Computed values

When rhombohedral RbBa3BiO6 (#167) is calculated with HSE06, the computed direct gap Eg^dir is 3.19 eV, the computed electronic band gap Eg with SOC included is 3.15 eV and the computed minimum direct band gap with spin-orbit coupling is 3.21 eV.

When trigonal RbScSnCl6 (#149) is calculated with HSE06, the computed direct gap Eg^dir is 4.22 eV, the computed electronic band gap Eg with SOC included is 4.15 eV and the computed minimum direct band gap with spin-orbit coupling is 4.15 eV.

When triclinic C24H28N4O14 (#1) is calculated with HSE06, the computed direct gap Eg^dir is 2.73 eV and the computed electronic band gap Eg with SOC included is 2.62 eV.

We ran HSE06 on rhombohedral titanium(IV) sulphate (#146) and found that its computed direct gap Eg^dir is 3.98 eV and its computed electronic band gap Eg with SOC included is 3.93 eV.